Calculations on Ruddlesden–Popper Sr3Ti2O7 with r²SCAN+U yield a net magnetic moment of 0.00 μB/formula unit. Calculations on V2Sn [No. 139] with DFT-r2SCAN yield a magnetic moment per formula unit of 0.00 μB. Calculations on MnSnAl [No. 131] with DFT-r2SCAN (remark: another spin order may be lower) yield a net magnetic moment per formula unit of 2.66 μB. Calculations on Li11Co6O18 [No. 43] with r²SCAN+U (remark: the magnetic order is undecided) yield a total magnetic moment of 3.00 μB/formula unit. With r²SCAN+rVV10, we obtain for Mg2Os(CN)6 [No. 71] a magnetic moment per formula unit of 0.00 μB. With r²SCAN+rVV10, we obtain for RbGd3O4F2 [No. 11] (remark: the magnetic order is undecided) a magnetic moment of 0.00 μB per formula unit. Calculations on Na3LaBi2 [P-3m1] with r²SCAN+rVV10 yield a net magnetic moment of 0.00 μB/formula unit. With DFT-PBEsol, we obtain for Ba6SrCuSn8O24 [No. 38] (remark: the magnetic order is undecided) a total spin moment of 1.00 μB per formula unit. With DFT-r2SCAN, we obtain for MgTi7Al8 [No. 139] (remark: the magnetic order is undecided) a magnetic moment of 2.91 μB per formula unit. With DFT-r2SCAN, we obtain for ZnAlN [No. 9] a net magnetic moment per formula unit of 0.00 μB. Calculations on (NH4)2TeBr6 [No. 225] with HSE06+D3 yield a total magnetic moment per formula unit of 0.00 μB. With TASK, we obtain for β-YF3-type GdF3 a net magnetic moment per formula unit of 7.0 μB. With DFT-PBEsol, we obtain for praseodymium gallium garnet (Pr3Ga5O12) (remark: 4f moments left out) a net moment per formula unit of 0.00 μB. With DFT-r2SCAN, we obtain for V4MnFe3 [P4/mmm] a net moment of 5.30 μB per formula unit. With DFT-r2SCAN, we obtain for YFe4Pd2 [No. 136] a net moment of 12.08 μB per formula unit. Calculations on K3MoSe4 [No. 217] with v2-sregTM (remark: another spin order may be lower) yield a total magnetic moment of 1.00 μB per formula unit. With r²SCAN+rVV10, we obtain for Ba4CuN3 [No. 10] a total magnetic moment per formula unit of 0.05 μB. Calculations on Mn3Cu3AsP2 [No. 189] with DFT-PBE (remark: not the ground state) yield a net moment of 9.11 μB per formula unit. With DFT-PBE, we obtain for Ba2BiInSe5 [No. 36] a magnetic moment of 0.00 μB/formula unit. Calculations on Y2CoNi4Si3 [No. 115] with DFT-r2SCAN (remark: another spin order may be lower) yield a net magnetic moment of 2.40 μB per formula unit. Calculations on Li4Be2AlGe [No. 187] with DFT-r2SCAN yield a total spin moment per formula unit of 0.00 μB. Calculations on SrB2 [No. 191] with DFT-r2SCAN yield a net moment of 0.00 μB/formula unit. Calculations on HfGeTe4 [No. 31] with r²SCAN+rVV10 yield a net moment per formula unit of 0.00 μB. Calculations on Al2SeS4 [I4/m] with r²SCAN+rVV10 yield a net magnetic moment of 0.00 μB per formula unit.